[r2SCAN+D3(BJ)] Bi₃SbTe₆ [Cm]: mean bond length at the Bi site for 6-fold coordination = 3.157 Å, mean bond length at the Sb site for 6-fold coordination = 3.112 Å